Calculated properties

RhNiF4 (P-1, triclinic) was studied in r2SCAN+U, where its per-atom electron population of the occupied Ni(3d) states equals 8.1, its Ni 3d-band center vs. VBM (occupied states) equals -3.88 eV, its per-atom electron population of the occupied Rh(4d) states equals 7.5, its Rh 4d-band center vs. VBM (occupied states) equals -1.63 eV, its per-atom electron population of the occupied F(2p) states equals 5.6 and its F 2p-band center vs. VBM (occupied states) equals -5.51 eV.
Within GGA-PBEsol, Cu2SiS3 (Imm2, orthorhombic) is found to have a Debye temperature from elastic wave velocities of 392.1 K.
Cu3ScLa2Ge4 (P-4m2, tetragonal) was studied in r²SCAN, where its absorptive part of the interband relative permittivity at 3 eV equals 14 and its absorptive part of the interband relative permittivity at 5 eV equals 8.5.
An ultrathin sheet of AmOBr (americium oxybromide) (under an in-plane biaxial strain of +1.5%) was studied in PBEsol+U, where its electron affinity (EA) equals 4.86 eV.
Ni2NbSi2 (P4/mbm, tetragonal) was studied in HSE06, where its theoretical Eg equals 0.00 eV.
Within r²SCAN, AlInCa2 (Amm2, orthorhombic) is found to have an E_form of -0.41 eV atom⁻¹.
Within r²SCAN, Al9Pd2Y3 (Immm, orthorhombic) is found to have a reflectance at 450 nm of 56 %, a reflectance at 550 nm of 59 %, a reflectance at 633 nm of 58 % and a reflectance at 650 nm of 58 %.
A Ca–vacancy defect pair (Ca_Ga–Vac_Ga) in wurtzite gallium(III) nitride (P6_3mc, hexagonal) was studied in HSE06 (remark: Ca_Ga–v_Ga(+2) can rearrange into a lower defect; the host may rearrange around Ca_Ga–v_Ga(+2); Ca_Ga–v_Ga can rearrange into a lower defect; shallow levels aren't counted), where its max. stable charge state equals 2 e.
Within HSE06 + spin-orbit coupling, holes in BaAl(BO3)F2 (P63/m) (remark: The holes are so heavy that they may hop rather than move in bands, which the calculation assumes) is found to have a peak τ-scaled power factor σS²/τ at 300 K of 22 ×10¹⁰ W/(m K² s), a peak τ-scaled power factor σS²/τ at 600 K of 25 ×10¹⁰ W/(m K² s) and a peak τ-scaled power factor σS²/τ at 900 K of 24 ×10¹⁰ W/(m K² s).
Within r2SCAN+U, Cu3Ni(OH)6Br2 (R-3m) is found to have a magnitude of CQ(Ni) of 1.45 MHz, a highest Ni NQR frequency of 0.734 MHz, an electric field gradient Vzz at O of 7.65 ×10²¹ V/m², an electric field gradient asymmetry η at the oxygen nucleus of 0.68, a magnitude of CQ(O) of 4.73 MHz and a highest O NQR frequency of 1.32 MHz.
Within r2SCAN+rVV10 shifted to the HSE06 gap, Rb2NbSe3 (P-1) is found to have an index of refraction at 4° to the a-axis for a wavelength of 589 nm of 2.28, a n(589 nm) at 25° from c of 2.42 and a 589 nm refractive index along an indicatrix axis inclined at 34° to b of 2.46.
SnAg2BaTe3Se (P1, triclinic) was studied in r2SCAN+rVV10, where its m*_DOS (electrons) equals 0.35 m_e, its Nc at 300 K equals 5.1e+18 per cm³, its spacing of the two lowest CBs equals 1.75 eV, its effective mass of a hole (m*h) equals 0.46 m_e, its hole DOS mass mdh equals 0.54 m_e and its effective valence band density of states (300 K) equals 9.9e+18 per cm³.